Simulation summary

## ZnYAsO (space group P4/nmm)
r2SCAN+SOC results
intrinsic thermopower at 900 K: 180 uV/K

## amorphous Hf67Sr33 oxide
r2SCAN+rVV10 results
remark: a learned potential made the glass; this method failed its lab check; its conductivities tend to be low
κ_AF at 600 K: 0.811 W m-1 K-1

## Zn₁₇ZrCa (space group R3m)
DFT-r2SCAN results
principal component of the electric field gradient at the calcium site: 0.22 ×10²¹ V/m²
EFG asymmetry (Ca): 0.00
Ca quadrupolar coupling magnitude: 0.216 MHz
highest-frequency Ca NQR line: 0.046 MHz
principal component of the electric field gradient at the zirconium site: -0.33 ×10²¹ V/m²
EFG asymmetry (Zr): 0.00

## Tl₄TeSe₂ (space group Cmcm)
r2SCAN+rVV10 results
real dielectric function ε_1(633 nm): 5.7
absorptive part ε_2 of the complex permittivity for 633 nm light: 9.5

## FeTlS₂ (space group C2/m), (100) face, 15.1 Å film
mBEEF results
remark: not the ground state; doubtful: it includes the strain energy of another functional's geometry
γ_surf: 0.15 J/m^2

## BaLiSb (space group P6̄m2)
HSE06@PBE results
calculated minimum direct band gap: 1.221 eV

## Pr₂(HPO₃)₃·H₂O (space group P2₁/c), chlorine replacing oxygen (Cl_O), site 4e at 0.34 0.12 0.8, in equilibrium with the phases into which the crystal would decompose
r2SCAN with HSE06 band edges results
defect formation enthalpy with the Fermi energy at midgap: 1.04 eV

## Bi₁₂Rh₄Ca (space group Im3̄)
r2SCAN+rVV10 results
DOS(E_F): 0.40 per eV per atom

## Sr2Rh4Sn3Sb (space group P-4m2)
DFT-r2SCAN results
calculated band gap: 0.00 eV

## SnCr₄Se₈ (space group F4̄3m)
r2SCAN, Reuss's bound at 300 K results
r2SCAN-calculated K_Reuss at 300 K: 49.2 GPa

## TiZrMg (space group Cmcm)
DFT-r2SCAN results
Zr 4d projected DOS at the Fermi level (states/eV per Zr atom): 0.68
Ti 3d projected DOS at the Fermi level (states/eV per Ti atom): 0.75

## amorphous Zn46In26Si15Ga13 oxide
r2SCAN+rVV10 results
remark: a learned potential made the glass
ρ: 5.42 g/cm³

## Fe₄DyBaO₇ (space group P1)
r2SCAN+U results
specific heat at constant volume at 298 K: 0.421 kJ/(kg K)

## Y8CoIr2 (space group C2/m)
DFT-r2SCAN results
σ_abs/V for a small spherical nanoparticle in water at λ = 400–700 nm: 19 μm²/μm³
σ_abs/V for a small spherical nanoparticle in water at λ = 700–1350 nm: 6.5 μm²/μm³

## Hf6NiSe2 (space group P-62m), (10-10) surface, 19.0 Å film
DFT-r2SCAN results
γ_surf: 1.30 J/m^2

## NH₆FeAs₂O₈ (space group P1̄)
DFT-HSE06 results
calculated band gap: 3.73 eV

## Ni₂ThB₂C (space group I4/mmm)
DFT-r2SCAN results
elastic tensor component C11: 316 GPa
elastic tensor component C12: 158 GPa
elastic tensor component C13: 164 GPa
elastic tensor component C33: 233 GPa
elastic tensor component C44: 64.0 GPa
elastic tensor component C66: 126 GPa

## CdNaPO₄ (space group Pnma)
DFT-r2SCAN results
electron Fröhlich coupling constant: 2.35
electron-polaron binding energy E_b: 134 meV
effective mass of the electron polaron: 0.71 m_0
mean polar LO phonon energy: 55 meV

## BaCuAlSi2 (space group I-4m2)
PET-MAD-S 1.6 (machine-learned potential) results
Hill shear modulus: 45.33 GPa
E_Hill: 112.1 GPa
elastic stiffness c11: 124.7 GPa
elastic stiffness c12: 40.85 GPa
elastic stiffness c13: 51.90 GPa
elastic stiffness c33: 101.0 GPa

## Ba2PbTeO6 (space group C2/m)
r2SCAN shifted to the HSE06 gap results
refractive index n_b at 589 nm: 2.16
refractive index at 589 nm in a direction 14° from the a axis: 2.16
refractive index n for 589 nm light polarised at 21° to the c axis: 2.20

## Al₂AsP (space group P4̄m2), at 300 K
DFT-r2SCAN results
phonon thermal conductivity (κ_ph): 64 W m-1 K-1
lattice thermal conductivity κ_pure of isotopically pure material: 64 W m-1 K-1
lattice thermal conductivity at a grain size of 100 nm: 21 W m-1 K-1
phonon thermal diffusivity D_ph: 39 mm²/s
volumetric heat capacity at constant volume: 1.63 MJ/(m³ K)
anharmonic linewidth/frequency (heat-capacity-weighted, %): 0.34

## orthorhombic barium metasilicate (001)/tetragonal copper gallium telluride (110) junction
r2SCAN+rVV10 results
work of separation: 0.38 J/m^2
shortest distance across the interface: 1.92 Å
interface dipole potential: -1.61 eV

## C16H12 (space group P21/c)
r2SCAN+rVV10 results
E(VB) − E(VB−1): 0.00 eV

## NiSn3 (space group P63/m)
DFT-HSE06 results
DOS near E_F (about ±0.2 eV): 0.307 states/eV per atom